* PbSnO3/KTaxSb1−xO3 (x = 0.75) heterostructure, strained to NdScO3 (001): a dielectric-dependent hybrid+SOC hole barrier from the first layer into the second 0.779 eV, theoretical first layer's gap 3.064 eV, theoretical second layer's gap 4.040 eV
* tetragonal Ga2GeS [I-42d, no. 122]: r2SCAN, quasi-harmonic to first order mean linear thermal expansion at 300 K by r2SCAN 8.9 10⁻⁶/K, mean linear thermal expansion from 300 to 1000 K by r2SCAN 9.6 10⁻⁶/K, mean Grüneisen parameter at 300 K by r2SCAN 0.99, thermal pressure coefficient at 300 K by r2SCAN 1.70 MPa/K
* trigonal NiTh(PO4)2 [P-3m1, no. 164]: HSE06 sizes of the largest moments within atomic spheres (Ni) 1.76 μB
* InCuS2 [P3m1]: SevenNet-0+D3(BJ) (machine-learned potential) lowest optical phonon at the zone centre (negative if imaginary) 56.09 cm⁻¹
* Zn2FeSbO6 [R3]: r2SCAN+U largest spin moment within a sphere 4.00 μB
* tetragonal La2ZnTi2O8 [P-4m2, no. 115], holes: HSE06+SOC Seebeck coefficient at 300 K (doping 1e+18 per cm³) 678 μV/K, Seebeck coefficient at 300 K (doping 1e+19 per cm³) 480 μV/K, Seebeck coefficient at 300 K (doping 1e+20 per cm³) 284 μV/K, Seebeck coefficient at 300 K (doping 1e+21 per cm³) 123 μV/K
* orthorhombic SrSbF5(010) slab [Pbcm, no. 57], terminated by 2 F, with Sb beneath, from the bulk band edges: HSE06 surface electron affinity 1.73 eV
* orthorhombic scandium monogermanide [Cmcm, no. 63], evaluated at temperature T = 300 K: r2SCAN (remark: metallic, and in good metals electrons carry most of the heat; the lattice part leaves out scattering by electrons, so may be too high) electronic thermal conductivity by Wiedemann Franz at 300 K 34 W/(m K), lattice thermal conductivity 17 W/(m K), isotopically pure lattice thermal conductivity 18 W/(m K), lattice thermal conductivity in 100 nm grains 11 W/(m K), lattice thermal diffusivity 8.4 mm²/s, isochoric heat capacity 2.02 MJ/(m³ K), heat capacity weighted anharmonic linewidth percent of frequency 0.51